Ca2CoNPt in P4/mmm, #123 by PET-OMat-S (machine-learned potential) => VRH shear modulus G 44.04 GPa, Young's modulus (Voigt–Reuss–Hill average) 113.3 GPa, elastic stiffness constant C11 137.7 GPa, elastic stiffness constant C12 32.26 GPa, elastic stiffness constant C13 50.14 GPa, elastic stiffness constant C33 326.8 GPa
La2Mg2PSb2 in I4/mmm, #139 by MACE-MPA-0 (machine-learned potential) => VRH shear modulus G 32.52 GPa, Young's modulus (Voigt–Reuss–Hill average) 80.88 GPa, elastic stiffness constant C11 112.7 GPa, elastic stiffness constant C12 34.38 GPa, elastic stiffness constant C13 16.59 GPa, elastic stiffness constant C33 113.7 GPa
TiNb2Mo3 in P4/mmm by PET-OMAD-S (machine-learned potential) => VRH shear modulus G 39.24 GPa, Young's modulus (Voigt–Reuss–Hill average) 110.0 GPa, elastic stiffness constant C11 278.7 GPa, elastic stiffness constant C12 139.2 GPa, elastic stiffness constant C13 138.0 GPa, elastic stiffness constant C33 277.0 GPa
Ag6MgTa in P4/mmm, #123, constrained to the MgTaPd6 lattice by SevenNet-0 (machine-learned potential) => VRH shear modulus G 35.13 GPa, Young's modulus (Voigt–Reuss–Hill average) 99.41 GPa, elastic stiffness constant C11 225.0 GPa, elastic stiffness constant C12 195.5 GPa, elastic stiffness constant C13 172.2 GPa, elastic stiffness constant C33 228.1 GPa
AgC2V5 in Immm, #71 by PET-MAD-S 1.6 (machine-learned potential) => VRH shear modulus G 94.36 GPa, Young's modulus (Voigt–Reuss–Hill average) 246.4 GPa, VRH Poisson's ratio 0.306, longitudinal wave speed cL in a polycrystal 6.999 km s⁻¹, transverse wave speed cT in a polycrystalline solid 3.702 km s⁻¹, ΘD (elastic) 543.4 K
FGaSe in P21/m, #11 by SevenNet-0+D3(BJ) (machine-learned potential) => VRH shear modulus G 10.00 GPa, Young's modulus (Voigt–Reuss–Hill average) 25.38 GPa, VRH Poisson's ratio 0.269
PtIr2Cu in P4/mmm by hybrid DFT (HSE06) => VRH shear modulus G 116.7 GPa, Young's modulus (Voigt–Reuss–Hill average) 306.7 GPa, elastic stiffness constant C11 441.9 GPa, elastic stiffness constant C12 189.4 GPa, elastic stiffness constant C13 230.2 GPa, elastic stiffness constant C33 308.8 GPa
Ir2LaYZn in Pmmm, #47, superlattice with 1/1 periodicity by SevenNet-0 (machine-learned potential) => VRH shear modulus G 20.55 GPa, Young's modulus (Voigt–Reuss–Hill average) 57.88 GPa, VRH Poisson's ratio 0.409, longitudinal wave speed cL in a polycrystal 3.562 km s⁻¹, transverse wave speed cT in a polycrystalline solid 1.401 km s⁻¹, ΘD (elastic) 170.0 K
CdMg2S4Zn in Cm, #8 by MACE-MPA-0 (machine-learned potential) => VRH shear modulus G 20.02 GPa, Young's modulus (Voigt–Reuss–Hill average) 53.74 GPa, VRH Poisson's ratio 0.342, longitudinal wave speed cL in a polycrystal 5.117 km s⁻¹, transverse wave speed cT in a polycrystalline solid 2.508 km s⁻¹, ΘD (elastic) 294.3 K
wurtzite AlN by PET-OMAD-S (machine-learned potential) => VRH shear modulus G 117.1 GPa, Young's modulus (Voigt–Reuss–Hill average) 292.1 GPa, elastic stiffness constant C11 370.1 GPa, elastic stiffness constant C12 130.8 GPa, elastic stiffness constant C13 93.83 GPa, elastic stiffness constant C33 362.0 GPa; vs lab value: shear modulus 126 GPa (ceramic, hot-pressed), Young's modulus 350 GPa (hexagonal, ceramic, approximate), C11 410 GPa (wurtzite, 300 K), C12 149 GPa (wurtzite, 298 K), C13 99 GPa, C33 389 GPa (wurtzite, 298 K)
AgScSe3Zn in Cm, #8 by MACE-MPA-0 (machine-learned potential) => VRH shear modulus G 10.44 GPa, Young's modulus (Voigt–Reuss–Hill average) 29.04 GPa, VRH Poisson's ratio 0.391, longitudinal wave speed cL in a polycrystal 3.519 km s⁻¹, transverse wave speed cT in a polycrystalline solid 1.488 km s⁻¹, ΘD (elastic) 167.6 K
CoCu2Ni in Imm2, #44 by PET-OMat-S (machine-learned potential) => VRH shear modulus G 66.88 GPa, Young's modulus (Voigt–Reuss–Hill average) 177.5 GPa, VRH Poisson's ratio 0.327, longitudinal wave speed cL in a polycrystal 5.371 km s⁻¹, transverse wave speed cT in a polycrystalline solid 2.725 km s⁻¹, ΘD (elastic) 405.5 K
Zr4GaSnN2 in P-6m2 by MACE-MPA-0 (machine-learned potential) => VRH shear modulus G 73.81 GPa, Young's modulus (Voigt–Reuss–Hill average) 190.8 GPa, elastic stiffness constant C11 252.5 GPa, elastic stiffness constant C12 107.0 GPa, elastic stiffness constant C13 111.1 GPa, elastic stiffness constant C33 216.5 GPa
Mn2Ta2CSi2 in I4/mmm by hybrid DFT (HSE06) (remark: doubtful) => VRH shear modulus G 103.4 GPa, Young's modulus (Voigt–Reuss–Hill average) 254.7 GPa, elastic stiffness constant C11 347.9 GPa, elastic stiffness constant C12 82.77 GPa, elastic stiffness constant C13 38.27 GPa, elastic stiffness constant C33 409.7 GPa
PdSi3P2 in P1 by PET-MAD-S 1.6 (machine-learned potential) => VRH shear modulus G 63.18 GPa, Young's modulus (Voigt–Reuss–Hill average) 158.5 GPa, VRH Poisson's ratio 0.254, longitudinal wave speed cL in a polycrystal 6.856 km s⁻¹, transverse wave speed cT in a polycrystalline solid 3.937 km s⁻¹, ΘD (elastic) 504.8 K
CaCd4Se4Te in Cm, #8 by SevenNet-l3i5 (machine-learned potential) => VRH shear modulus G 21.67 GPa, Young's modulus (Voigt–Reuss–Hill average) 57.30 GPa, maximum zone-centre phonon frequency ω_max of the modelled cell 183.4 cm⁻¹, VRH Poisson's ratio 0.322, longitudinal wave speed cL in a polycrystal 3.682 km s⁻¹, transverse wave speed cT in a polycrystalline solid 1.887 km s⁻¹
Be2PbS3 in P-3m1, #164 by PET-MAD-S 1.6 (machine-learned potential) => VRH shear modulus G 30.39 GPa, Young's modulus (Voigt–Reuss–Hill average) 82.10 GPa, elastic stiffness constant C11 130.6 GPa, elastic stiffness constant C12 72.82 GPa, elastic stiffness constant C13 56.10 GPa, elastic stiffness constant C33 202.8 GPa
AsBa2 in Fm-3m, #225 by PET-OMAD-S (machine-learned potential) => VRH shear modulus G 22.83 GPa, Young's modulus (Voigt–Reuss–Hill average) 55.18 GPa, elastic stiffness constant C11 66.64 GPa, elastic stiffness constant C12 14.03 GPa, elastic stiffness constant C44 20.76 GPa, VRH Poisson's ratio 0.209
GaPd5Zr in P4/mmm, #123 by PET-OMat-S (machine-learned potential) => VRH shear modulus G 61.39 GPa, Young's modulus (Voigt–Reuss–Hill average) 161.7 GPa, elastic stiffness constant C11 209.4 GPa, elastic stiffness constant C12 115.8 GPa, elastic stiffness constant C13 117.2 GPa, elastic stiffness constant C33 203.5 GPa
AsGa6P3Sb2 in P3m1, #156 by DFT-PBEsol => VRH shear modulus G 40.46 GPa, Young's modulus (Voigt–Reuss–Hill average) 101.0 GPa, elastic stiffness constant C11 126.5 GPa, elastic stiffness constant C12 39.32 GPa, elastic stiffness constant C13 32.29 GPa, elastic stiffness constant C33 140.4 GPa
AgAlCuInSe4 in I-4, #82 by MACE-MPA-0 (machine-learned potential) => VRH shear modulus G 15.90 GPa, Young's modulus (Voigt–Reuss–Hill average) 43.17 GPa, elastic stiffness constant C11 61.60 GPa, elastic stiffness constant C12 45.94 GPa, elastic stiffness constant C13 43.69 GPa, elastic stiffness constant C33 66.20 GPa
LuScSe2O6F2 in Pm by SevenNet-l3i5 (machine-learned potential) (remark: doubtful: the cell is unstable against strain in DFT) => VRH shear modulus G 27.51 GPa, Young's modulus (Voigt–Reuss–Hill average) 73.23 GPa, VRH Poisson's ratio 0.331, longitudinal wave speed cL in a polycrystal 4.882 km s⁻¹, transverse wave speed cT in a polycrystalline solid 2.453 km s⁻¹, ΘD (elastic) 328.5 K
Ag2AlPd2 in I4/mmm, #139 by EAM (force field) (remark: doubtful: it relaxed to a cell whose proportions differ from the given one's by over 8%) => VRH shear modulus G 39.53 GPa, Young's modulus (Voigt–Reuss–Hill average) 107.3 GPa, elastic stiffness constant C11 201.3 GPa, elastic stiffness constant C12 80.42 GPa, elastic stiffness constant C13 106.7 GPa, elastic stiffness constant C33 146.9 GPa
Ba2Li2Se5Zr in C2/m, #12 by PET-OMat-S (machine-learned potential) => VRH shear modulus G 17.87 GPa, Young's modulus (Voigt–Reuss–Hill average) 45.46 GPa, maximum zone-centre phonon frequency ω_max of the modelled cell 382.3 cm⁻¹, VRH Poisson's ratio 0.272, longitudinal wave speed cL in a polycrystal 3.465 km s⁻¹, transverse wave speed cT in a polycrystalline solid 1.938 km s⁻¹